Q: What does MS2 give for Al3BP4 in P-4m2, No. 115?
A: The calculated smallest direct gap is 1.458 eV.

Task: estimate the HISS result for Sr2CaIn2As4 in C2/m.
Answer: calculated smallest direct gap 0.943 eV and hole conductivity effective mass (directional harmonic mean) 0.486 m0